Calculated properties

| Formula | Space group | Case | Functional | H adsorption energy (BEEF-vdW) [eV] | Adsorption energy ΔE_ads of CH3 calculated with the BEEF-vdW functional [eV] | BEEF-vdW adsorption energy of H relative to that of CH3 [eV] |
|---|---|---|---|---|---|---|
| BiCu3S4 | Pmn21 | (0 1 0) surface plane | BEEF-vdW, on RPBE's structures | -0.33 | 0.39 | -0.72 |